r²SCAN predicts that tetragonal Eu1 Ge2 Ir2 in I4/mmm has a J$_{s}$ of 0.88 T and a spin polarization at the Fermi level of 45 %.
r²SCAN predicts that cubic In1 Nb6 Sn1 in Pm$\bar{3}$ has a J$_{s}$ of 0.087 T and a spin polarization at the Fermi level of 6 %.
r2SCAN+U predicts that monoclinic Cu1 O8 Ta2 Zn2 in C2/c has a J$_{s}$ of 0.080 T.
r2SCAN+U predicts that monoclinic Al2 O6 V1 Zn1 in C2/c has a J$_{s}$ of 0.11 T.
r2SCAN+U predicts that rhombohedral Bi1 Mg2 Mn1 O6 in R3 has a J$_{s}$ of 0.21 T.
r²SCAN gives tetragonal Fe1 Ni1 Pt2 in P4/mmm a J$_{s}$ of 1.11 T and a spin polarization at the Fermi level of -52 %.
r2SCAN+rVV10 gives triclinic C$_{14}$H$_{12}$CoN$_{8}$ in P$\bar{1}$ a J$_{s}$ of 0.10 T.
r²SCAN gives hexagonal Co6 Mo1 Nb1 in P$\bar{6}$m2 a J$_{s}$ of 0.37 T and a spin polarization at the Fermi level of -47 %.